Simulation summary

| formula | symmetry | theory | colour CIELAB (L*) | colour CIELAB (a*) | colour CIELAB (b*) | colour CIELAB (C*) |
|---|---|---|---|---|---|---|
| Y2IrCu3Ga4 | P-4m2 | DFT-r2SCAN | 79 | 4 | 9 | 10 |
| Ti4Rh15Sn | P4/mmm | DFT-r2SCAN | 84 | 2 | -3 | 4 |